[r2SCAN+rVV10 shifted to the HSE06 gap] Cs4VS4 (No. 137): calculated onset above band gap = 0.17 eV, direct absorption at 589 nm = 8.5 per μm, efficiency of an ideal solar cell 0.5 μm thick by direct absorption = 8.0 %
[r2SCAN+rVV10 shifted to the HSE06 gap] Rb3AlSb2 (No. 72): calculated onset above band gap = 0.35 eV, onset of direct absorption at 10 per μm = 1.95 eV, direct absorption at 589 nm = 14 per μm, efficiency of an ideal solar cell 0.5 μm thick by direct absorption = 22.6 %
[r2SCAN shifted to the HSE06 gap] Rb2Ga3 (No. 139): calculated onset above band gap = 0.36 eV, onset of direct absorption at 10 per μm = 1.25 eV, direct absorption at 589 nm = 59 per μm, efficiency of an ideal solar cell 0.5 μm thick by direct absorption = 11.6 %
[r2SCAN shifted to the HSE06 gap] Li2YSbS4 (No. 74): calculated onset above band gap = 0.69 eV, onset of direct absorption at 10 per μm = 3.07 eV, direct absorption at 589 nm = 0.00 per μm, efficiency of an ideal solar cell 0.5 μm thick by direct absorption = 4.7 %
[r2SCAN shifted to the HSE06 gap+SOC] Ca2PbI6 (No. 166): calculated onset above band gap = 0.04 eV, onset of direct absorption at 10 per μm = 3.28 eV, direct absorption at 589 nm = 0.00 per μm, efficiency of an ideal solar cell 0.5 μm thick by direct absorption = 13.9 %
[r2SCAN+rVV10 shifted to the HSE06 gap] InI2Br (No. 1): calculated onset above band gap = 0.24 eV, onset of direct absorption at 10 per μm = 3.17 eV, direct absorption at 589 nm = 0.00 per μm, efficiency of an ideal solar cell 0.5 μm thick by direct absorption = 5.8 %
[r2SCAN+rVV10 shifted to the HSE06 gap] Li4Pa3Se8 (No. 166): calculated onset above band gap = 0.04 eV, onset of direct absorption at 10 per μm = 4.18 eV, direct absorption at 589 nm = 1.0 per μm, efficiency of an ideal solar cell 0.5 μm thick by direct absorption = 18.5 %
[r2SCAN shifted to the HSE06 gap] Zn4As2Se (No. 63): calculated onset above band gap = 0.31 eV, onset of direct absorption at 10 per μm = 2.20 eV, direct absorption at 589 nm = 7.7 per μm, efficiency of an ideal solar cell 0.5 μm thick by direct absorption = 26.3 %
[r2SCAN+rVV10 shifted to the HSE06 gap] CsKSeS (P3m1): calculated onset above band gap = 0.42 eV, onset of direct absorption at 10 per μm = 4.10 eV, direct absorption at 589 nm = 0.00 per μm, efficiency of an ideal solar cell 0.5 μm thick by direct absorption = 8.1 %
[r2SCAN shifted to the HSE06 gap+SOC] Fr2TlAs (Amm2): calculated onset above band gap = 0.04 eV, onset of direct absorption at 10 per μm = 1.31 eV, direct absorption at 589 nm = 25 per μm, efficiency of an ideal solar cell 0.5 μm thick by direct absorption = 9.6 %
[r2SCAN shifted to the HSE06 gap] YCuW2O8 (P2/c): calculated onset above band gap = 0.21 eV, onset of direct absorption at 10 per μm = 2.50 eV, direct absorption at 589 nm = 0.00 per μm, efficiency of an ideal solar cell 0.5 μm thick by direct absorption = 14.0 %
[r2SCAN+U shifted to the HSE06 gap] Sr3NiInO6 (P21/c): calculated onset above band gap = 0.15 eV, onset of direct absorption at 10 per μm = 2.61 eV, direct absorption at 589 nm = 0.00 per μm, efficiency of an ideal solar cell 0.5 μm thick by direct absorption = 8.7 %
[r2SCAN shifted to the HSE06 gap+SOC] SrBiBS4 (No. 11): calculated onset above band gap = 0.19 eV, onset of direct absorption at 10 per μm = 2.44 eV, direct absorption at 589 nm = 0.00 per μm, efficiency of an ideal solar cell 0.5 μm thick by direct absorption = 16.2 %
[r2SCAN+rVV10 shifted to the HSE06 gap] Rb2Cu2HfTe4 (No. 21): calculated onset above band gap = 0.44 eV, onset of direct absorption at 10 per μm = 2.78 eV, direct absorption at 589 nm = 0.00 per μm, efficiency of an ideal solar cell 0.5 μm thick by direct absorption = 11.8 %
[r2SCAN+U shifted to the HSE06 gap] CrUF6 (No. 12): calculated onset above band gap = 0.00 eV, onset of direct absorption at 10 per μm = 2.40 eV, direct absorption at 589 nm = 0.00 per μm, efficiency of an ideal solar cell 0.5 μm thick by direct absorption = 13.1 %
[r2SCAN shifted to the HSE06 gap] pinchite (Hg5O4Cl2): calculated onset above band gap = 0.88 eV, onset of direct absorption at 10 per μm = 3.06 eV, direct absorption at 589 nm = 0.43 per μm, efficiency of an ideal solar cell 0.5 μm thick by direct absorption = 12.3 %
[r2SCAN+rVV10 shifted to the HSE06 gap] Fr2Ga2As2Se (C2/m): calculated onset above band gap = 0.49 eV, onset of direct absorption at 10 per μm = 2.28 eV, direct absorption at 589 nm = 4.2 per μm, efficiency of an ideal solar cell 0.5 μm thick by direct absorption = 20.2 %
[r2SCAN+rVV10 shifted to the HSE06 gap] Ba6TeSe3S2 (No. 12): calculated onset above band gap = 0.30 eV, onset of direct absorption at 10 per μm = 3.17 eV, direct absorption at 589 nm = 0.00 per μm, efficiency of an ideal solar cell 0.5 μm thick by direct absorption = 7.4 %
[r2SCAN shifted to the HSE06 gap] InAlIrO6 (No. 163): calculated onset above band gap = 0.08 eV, onset of direct absorption at 10 per μm = 1.98 eV, direct absorption at 589 nm = 20 per μm, efficiency of an ideal solar cell 0.5 μm thick by direct absorption = 25.3 %
[r2SCAN+rVV10 shifted to the HSE06 gap] C14H24Br3CoN4 (No. 2): calculated onset above band gap = 0.11 eV, onset of direct absorption at 10 per μm = 2.64 eV, direct absorption at 589 nm = 0.00 per μm, efficiency of an ideal solar cell 0.5 μm thick by direct absorption = 10.4 %
[r2SCAN+rVV10 shifted to the HSE06 gap] CsYP2Se5S2 (No. 5): calculated onset above band gap = 0.31 eV, onset of direct absorption at 10 per μm = 3.07 eV, direct absorption at 589 nm = 0.00 per μm, efficiency of an ideal solar cell 0.5 μm thick by direct absorption = 9.5 %
[r2SCAN+U shifted to the HSE06 gap] Li3Co9O16 (P1): calculated onset above band gap = 0.16 eV, onset of direct absorption at 10 per μm = 2.49 eV, direct absorption at 589 nm = 4.2 per μm, efficiency of an ideal solar cell 0.5 μm thick by direct absorption = 21.5 %
[r2SCAN+rVV10 shifted to the HSE06 gap] Ge2As2Te5 (P-3m1): calculated onset above band gap = 0.13 eV, onset of direct absorption at 10 per μm = 0.72 eV, direct absorption at 589 nm = 140 per μm, efficiency of an ideal solar cell 0.5 μm thick by direct absorption = 12.9 %
[r2SCAN+rVV10 shifted to the HSE06 gap] C14H10BrN3O3S (P-1): calculated onset above band gap = 0.15 eV, onset of direct absorption at 10 per μm = 3.76 eV, direct absorption at 589 nm = 0.00 per μm, efficiency of an ideal solar cell 0.5 μm thick by direct absorption = 6.3 %
[r2SCAN+U shifted to the HSE06 gap] Sr2YCoO6 (I4/mmm): calculated onset above band gap = 0.21 eV, onset of direct absorption at 10 per μm = 2.43 eV, direct absorption at 589 nm = 2.4 per μm, efficiency of an ideal solar cell 0.5 μm thick by direct absorption = 19.5 %
[r2SCAN+rVV10 shifted to the HSE06 gap] CsLaHgTe3 (Cmcm): calculated onset above band gap = 0.16 eV, onset of direct absorption at 10 per μm = 2.78 eV, direct absorption at 589 nm = 2.6 per μm, efficiency of an ideal solar cell 0.5 μm thick by direct absorption = 22.4 %
[r2SCAN shifted to the HSE06 gap] CdPu2O8 (No. 12): calculated onset above band gap = 0.08 eV, onset of direct absorption at 10 per μm = 2.94 eV, direct absorption at 589 nm = 0.00 per μm, efficiency of an ideal solar cell 0.5 μm thick by direct absorption = 10.7 %
[r2SCAN+rVV10 shifted to the HSE06 gap] BaCu2GeSe4 (No. 152): calculated onset above band gap = 0.04 eV, onset of direct absorption at 10 per μm = 2.38 eV, direct absorption at 589 nm = 4.5 per μm, efficiency of an ideal solar cell 0.5 μm thick by direct absorption = 27.3 %
[r2SCAN shifted to the HSE06 gap] K3Ag2O4 (Cmcm): calculated onset above band gap = 0.06 eV, onset of direct absorption at 10 per μm = 2.10 eV, efficiency of an ideal solar cell 0.5 μm thick by direct absorption = 14.8 %
[r2SCAN+U shifted to the HSE06 gap] KNaWF6 (P-31c): calculated onset above band gap = 4.04 eV, onset of direct absorption at 10 per μm = 6.46 eV, direct absorption at 589 nm = 0.013 per μm, efficiency of an ideal solar cell 0.5 μm thick by direct absorption = 0.2 %
[r2SCAN+rVV10 shifted to the HSE06 gap] W3Te2Se4 (No. 156): calculated onset above band gap = 0.55 eV, onset of direct absorption at 10 per μm = 1.78 eV, direct absorption at 589 nm = 16 per μm, efficiency of an ideal solar cell 0.5 μm thick by direct absorption = 18.5 %
[r2SCAN shifted to the HSE06 gap+SOC] RbMg4Bi2Sb (No. 123): calculated onset above band gap = 0.21 eV, onset of direct absorption at 10 per μm = 2.06 eV, direct absorption at 589 nm = 11 per μm, efficiency of an ideal solar cell 0.5 μm thick by direct absorption = 21.6 %